HfFe2B2 in I4/mmm by DFT (r2SCAN) -> size of the spin moment per iron atom with spin-orbit interaction included 2.08 μ_B, total spin magnetization with SOC 3.97 μB per formula unit
InGaPSb in P3m1 by DFT (LDA) -> volume per atom 26.3 Å³ per atom
InP3/SiGe (110) by r²SCAN with HSE06 band edges (remark: this method failed its lab check) -> n-SBH 0.73 eV, p-SBH 0.31 eV
Sc2Pd3Au4 in C2/m by DFT (r2SCAN) -> minimum scandium–palladium bond distance d_min 2.79 Å, minimum palladium–gold bond distance d_min 2.84 Å, distance between nearest gold atoms 2.85 Å
Rh2CuSi in P4/mmm by DFT (r2SCAN) -> worst-axis resistivity scaling figure of merit ρ_0 × λ 16.1 ×10⁻¹⁶ Ω m²
AlSi2As in P3m1 by r²SCAN, quasi-harmonic to first order -> α_V/3 at room temperature (r2SCAN) 3.6 ppm/K, average linear thermal expansion coefficient from 300 to 1000 K calculated with r2SCAN 4.5 ppm/K, r2SCAN Grüneisen parameter γ at room temperature 0.56, r2SCAN thermal pressure coefficient at room temperature 0.90 MPa/K
Ti3O2 in R-3c by DFT (r2SCAN) -> temperature coefficient of resistance (TCR) at room temperature 0.42 % per K, ρ(77 K) 6.4 uOhm cm, 8 nm wire resistivity at room temperature along the best of three axes 89 uOhm cm, 300 K current-weighted mean free path of conduction electrons 5.8 nm, Drude relaxation time at room temperature 22 fs, electronic thermal conductivity κ_e at room temperature estimated using the Wiedemann-Franz law 10 W/mK
PtCuIn4 in P4/mmm by DFT (r2SCAN) -> lightness (L*) 82, a* coordinate in CIELAB color space 4, CIELAB yellow-blue coordinate b* -7, C*_ab 8
Ba2CuAu6Ga in R-3m by DFT (r2SCAN) -> worst-axis resistivity scaling figure of merit ρ_0 × λ 30.5 ×10⁻¹⁶ Ω m²
K4SiO4 in P21/c, holes by HSE06+SOC (remark: The holes are so heavy that they may hop rather than move in bands, which the calculation assumes) -> max. power factor/τ (T = 300 K) 3.7 ×10¹⁰ W/(m K² s), max. power factor/τ (T = 600 K) 3.2 ×10¹⁰ W/(m K² s), max. power factor/τ (T = 900 K) 2.6 ×10¹⁰ W/(m K² s)
YSeO3F in P21/m, +1.5% uniaxial strain along [100], other dimensions held by r²SCAN+D3(BJ)-ATM -> lowest ω_opt(Γ) (< 0 if imaginary) 48.56 1/cm, average ε_∞ 2.811, n_avg (long-wavelength limit, mean over directions) 1.677
CaFe2Al3 in P4/mmm by DFT (r2SCAN) (remark: without LO-TO splitting) -> ω_max(Γ) 364 1/cm